Simulation summary

compound; symmetry; theory; result
tetragonal SrCa2BiN; P4/mmm; r2SCAN+rVV10; "shear elastic modulus 48.2 GPa; modulus of elasticity 113 GPa; Poisson coefficient 0.17; mass per unit volume 5.23 g/cm³; B 56.5 GPa; elastic anisotropy index Aᵁ 0.09"
tetragonal V7Co; I4/mmm; r2SCAN meta-GGA; "shear elastic modulus 61.3 GPa; modulus of elasticity 164 GPa; Poisson coefficient 0.33; mass per unit volume 6.76 g/cm³; elastic anisotropy index Aᵁ 0.54"
monoclinic Ca2In3Si2; C2/m; r2SCAN meta-GGA; "shear elastic modulus 29.2 GPa; modulus of elasticity 73.1 GPa; Poisson coefficient 0.25; mass per unit volume 4.81 g/cm³; B 48.4 GPa; elastic anisotropy index Aᵁ 0.83"
tetragonal Zr5MnFe4; P4/mmm; r2SCAN meta-GGA; "shear elastic modulus 45.7 GPa; modulus of elasticity 120 GPa; Poisson coefficient 0.32; mass per unit volume 7.27 g/cm³; B 109 GPa; elastic anisotropy index Aᵁ 0.49"